Compound, Symmetry, Functional, Vibrational entropy (50 K) [J/(mol K)], Vibrational entropy (100 K) [J/(mol K)], Vibrational entropy (200 K) [J/(mol K)], Vibrational entropy (298 K) [J/(mol K)], Vibrational entropy (600 K) [J/(mol K)], Vibrational entropy (1000 K) [J/(mol K)]
triclinic magnesium hexafluoroarsenate (Mg(AsF6)2), P-1, r2SCAN+rVV10, 28, 87, 206, 308, 531, 712
monoclinic Mo4Bi2BaO16, C2/c, DFT (r2SCAN), 67, 186, 396, 557, 897, 1175